Calculated properties

1. TbIr4B4 (P42/n, tetragonal): r2SCAN (remark: metallic, and in good metals electrons carry most of the heat) bulk-to-shear modulus ratio 3.94, longitudinal acoustic velocity 4.88 km s⁻¹, transverse wave speed cT 2.13 km s⁻¹, mean acoustic wave velocity 2.40 km s⁻¹, Debye characteristic temperature 306 K, κph,min 0.93 W m-1 K-1
2. Nb5GaP2 (I4/mcm, tetragonal): r2SCAN (remark: metallic, and in good metals electrons carry most of the heat) bulk-to-shear modulus ratio 1.71, longitudinal acoustic velocity 6.68 km s⁻¹, transverse wave speed cT 3.83 km s⁻¹, mean acoustic wave velocity 4.26 km s⁻¹, Debye characteristic temperature 503 K, κph,min 1.3 W m-1 K-1
3. Sc2Ir (Fd-3m, cubic): r2SCAN (remark: metallic, and in good metals electrons carry most of the heat) bulk-to-shear modulus ratio 4.33, longitudinal acoustic velocity 4.45 km s⁻¹, transverse wave speed cT 1.87 km s⁻¹, mean acoustic wave velocity 2.12 km s⁻¹, Debye characteristic temperature 235 K, κph,min 0.63 W m-1 K-1
4. La8Ge5Si (I-4, tetragonal): r2SCAN (remark: metallic, and in good metals electrons carry most of the heat) bulk-to-shear modulus ratio 1.70, longitudinal acoustic velocity 3.91 km s⁻¹, transverse wave speed cT 2.25 km s⁻¹, mean acoustic wave velocity 2.49 km s⁻¹, Debye characteristic temperature 240 K, κph,min 0.49 W m-1 K-1
5. HoPdAl (Pnma, orthorhombic): r2SCAN (remark: metallic, and in good metals electrons carry most of the heat) bulk-to-shear modulus ratio 2.98, longitudinal acoustic velocity 4.27 km s⁻¹, transverse wave speed cT 2.06 km s⁻¹, mean acoustic wave velocity 2.31 km s⁻¹, Debye characteristic temperature 256 K, κph,min 0.65 W m-1 K-1
6. KBa2P5O15 (Pc, monoclinic): r2SCAN bulk-to-shear modulus ratio 2.08, longitudinal acoustic velocity 4.48 km s⁻¹, transverse wave speed cT 2.43 km s⁻¹, mean acoustic wave velocity 2.71 km s⁻¹, Debye characteristic temperature 328 K, κph,min 0.86 W m-1 K-1
7. Ga2SiTe (I-42d, tetragonal): r2SCAN+rVV10 bulk-to-shear modulus ratio 1.66, longitudinal acoustic velocity 4.72 km s⁻¹, transverse wave speed cT 2.73 km s⁻¹, mean acoustic wave velocity 3.03 km s⁻¹, Debye characteristic temperature 306 K, κph,min 0.65 W m-1 K-1
8. SiTe2 (P21/c, monoclinic): r2SCAN+rVV10 bulk-to-shear modulus ratio 1.87, longitudinal acoustic velocity 2.29 km s⁻¹, transverse wave speed cT 1.28 km s⁻¹, mean acoustic wave velocity 1.42 km s⁻¹, Debye characteristic temperature 131 K, κph,min 0.26 W m-1 K-1
9. Ta6FeIn (Pm-3, cubic): r2SCAN (remark: metallic, and in good metals electrons carry most of the heat) bulk-to-shear modulus ratio 2.14, longitudinal acoustic velocity 4.50 km s⁻¹, transverse wave speed cT 2.42 km s⁻¹, mean acoustic wave velocity 2.70 km s⁻¹, Debye characteristic temperature 309 K, κph,min 0.77 W m-1 K-1
10. Y3NiSi3 (C2/m, monoclinic): r2SCAN (remark: metallic, and in good metals electrons carry most of the heat) bulk-to-shear modulus ratio 1.47, longitudinal acoustic velocity 6.19 km s⁻¹, transverse wave speed cT 3.70 km s⁻¹, mean acoustic wave velocity 4.09 km s⁻¹, Debye characteristic temperature 451 K, κph,min 1.0 W m-1 K-1
11. BaRhTeO6 (P312, trigonal): r2SCAN bulk-to-shear modulus ratio 2.51, longitudinal acoustic velocity 5.19 km s⁻¹, transverse wave speed cT 2.65 km s⁻¹, mean acoustic wave velocity 2.97 km s⁻¹, Debye characteristic temperature 355 K, κph,min 0.95 W m-1 K-1
12. TbAu2Si2 (I4/mmm, tetragonal): r2SCAN (remark: metallic, and in good metals electrons carry most of the heat) bulk-to-shear modulus ratio 2.55, longitudinal acoustic velocity 4.21 km s⁻¹, transverse wave speed cT 2.14 km s⁻¹, mean acoustic wave velocity 2.40 km s⁻¹, Debye characteristic temperature 271 K, κph,min 0.68 W m-1 K-1